When Ir2AlIn (P-3m1) is calculated with GGA-PBEsol, the cell volume is 181.2 Å³ and the number of formula units Z is 3.
We ran r²SCAN on GdS$_{2}$Tl (R-3m, rhombohedral) and found that its cell volume (hexagonal axes) is 321.7 Å³ and its number of formula units Z is 3.